Calculated properties

When Ga2Se3 (space group I41md) is calculated with r2SCAN (remark: signs depend on the cell's orientation), the SHG tensor component d33 is 9.97 pm/V and the SHG tensor component d31 is -3.28 pm/V. When InGa2BSb4 (space group R3m) is calculated with HSE06, the mean atomic volume is 27.5 A^3/atom. When Pd6Ge2Sb (space group P-62m) is calculated with r2SCAN, the magnitude of CQ(Sb) is 153 MHz and the highest pure quadrupole resonance frequency of antimony is 45.9 MHz. We ran r2SCAN on Li4NiPdGe2 (space group P-4m2) and found that its nearest-neighbour Li–Ge distance is 2.49 Å, its nearest-neighbour Ni–Ge distance is 2.49 Å, its distance between nearest lithium atoms is 2.53 Å and its nearest-neighbour Li–Pd distance is 2.59 Å. When Y2BiNpO8 (space group Cmmm) is calculated with r2SCAN shifted to the HSE06 gap, the calculated blueshift of the absorption onset from the bandgap is 0.05 eV, the direct absorption onset at α = 10 μm⁻¹ is 1.32 eV, the α_direct at λ = 589 nm is 0.00 per μm and the ideal solar cell efficiency η (thickness L = 0.5 μm, direct absorption) is 21.4 %. We ran r2SCAN+rVV10 on CsAgPu2S4 (space group Cmcm) and found that its DOS effective mass md* of the conduction band is 5.4 m_e, its conduction-band effective DOS at 300 K is 3.1e+20 per cm³, its splitting between the lowest CB and the next like-spin CB is 0.00 eV, its exchange splitting between the conduction band minima of the two spin channels is 0.96 eV, its hole effective mass mp* is 0.66 m_e and its valence band DOS mass is 0.37 m_e. When C17H13FO4S (space group P-1) is calculated with r2SCAN+rVV10, the calculated bandgap is 2.21 eV. We ran r2SCAN shifted to the HSE06 gap on BaSO4 (space group I41/amd) and found that its long-wavelength refractive index is 1.67, its high-frequency dielectric constant is 2.80, its real refractive index (589 nm) is 1.69, its birefringence in the long-wavelength limit is 0.010, its birefringence at a wavelength of 589 nm is 0.010 and its Abbe's number is 75. As measured, BaSO4 (baryte, Pnma) has a refractive index of 1.648 (at 589.3 nm, birefringent). As measured, BaSO4 (barytes, Pnma) has a size of the birefringence of 0.012 (at 589 nm, gamma minus alpha). We ran r2SCAN on Ta2VIr (space group P42/mmc) and found that its average interband dielectric loss factor ε″ over the 800–2500 nm band is 56. When SnTe(100) [Fm-3m] on Cd2GeAs4(001) [Pnma] is calculated with r2SCAN+rVV10, the interface separation energy is 0.380 J/m2, the closest atomic contact across the interface is 2.83 Å and the interface dipole potential is -0.225 eV. When MnCrOF2 (space group P1) is calculated with r2SCAN+U, the magnetic moment per atom is 0.00 μ_B/atom. We ran HSE06 on NaCaVCl6 (space group P-31c) and found that its calculated bandgap is 2.98 eV.